HSE06+D3 predicts that HgZnI4 [P21/m] has a heat of formation of -0.5 eV per atom.
PET-OMAD-S (machine-learned potential) gives In4P3Bi [#215] a heat of formation of -0.1 eV per atom.
r2SCAN+rVV10 predicts that RbBi2CuTe2Se2 [#63] has a heat of formation of -0.5 eV per atom.
GGA-PBEsol gives HfSiC2 [#160] a heat of formation of 0.0 eV per atom.
r²SCAN gives SrPd4Si4 [#137] a heat of formation of -0.6 eV per atom.
r²SCAN predicts that MgCoGe [#129] has a heat of formation of -0.2 eV per atom.
r²SCAN gives Rb2PdO2 [#71] a heat of formation of -1.1 eV per atom.
GGA-PBE gives Sc2Si [#225] a heat of formation of -0.5 eV per atom.
r2SCAN+rVV10 predicts that Pb4SnTeS4 [R3m] has a heat of formation of -0.6 eV per atom.
GGA-PBE gives Au4Al [#87] a heat of formation of -0.2 eV per atom.
r²SCAN gives ordered Ta0.4Nb0.6 [#166] a heat of formation of 0.0 eV per atom.
Experiment gives AlNi (CsCl type, Pm-3m) a formation enthalpy of -28.3 kcal/mol (298 K). PET-OMat-S (machine-learned potential) gives AlNi [P-3m1] a heat of formation of -0.2 eV per atom.
In the lab, BiCl3 (phase not stated) shows a formation enthalpy of -379 kJ/mol (298 K). r2SCAN+rVV10 predicts that BiCl3 [#62] has a heat of formation of -1.2 eV per atom.
r2SCAN+rVV10 predicts that ScRh(BO3)2 [R-3] has a heat of formation of -2.5 eV per atom.
r²SCAN predicts that Sm3PbN [#221] has a heat of formation of -1.1 eV per atom.
r2SCANh gives Ba2LuBiO6 [R-3] a heat of formation of -2.7 eV per atom.
r2SCAN+rVV10 gives Th2VN3 [#71] a heat of formation of -1.8 eV per atom.
r²SCAN predicts that Ti6ZnGa [#225] has a heat of formation of -0.2 eV per atom.
r2SCAN+U gives TlFeCl6 [R-3] a heat of formation of -0.9 eV per atom.
r²SCAN gives Sr2ZrSnO6 [#14] a heat of formation of -3.1 eV per atom.
GGA-PBE predicts that TaSiC2 [#115] has a heat of formation of 0.2 eV per atom.
r²SCAN gives Ni6GeS2 [I4mm] a heat of formation of -0.3 eV per atom.
r²SCAN gives Na2BeB2O5 [#5] a heat of formation of -2.5 eV per atom.
r2SCAN+rVV10 gives NaInI4 [#31] a heat of formation of -0.9 eV per atom.
r2SCAN+D4 gives H4POBr [#1] a heat of formation of -0.5 eV per atom.
GGA-PBE gives Na2ZnI4 [#4] a heat of formation of -1.0 eV per atom.
r²SCAN predicts that AgMg2AlS4 [#82] has a heat of formation of -1.3 eV per atom.
r²SCAN gives LaPtSi [#198] a heat of formation of -1.2 eV per atom.
optB88-vdW predicts that NaSnSb [#186] has a heat of formation of -0.2 eV per atom.
r2SCAN+rVV10 predicts that ThIrCu [#187] has a heat of formation of -0.5 eV per atom.
r2SCAN+U predicts that Li2MgMn3O8 [R-3m] has a heat of formation of -2.2 eV per atom.
r²SCAN gives Mn3AsTe2 [#166] a heat of formation of -0.4 eV per atom.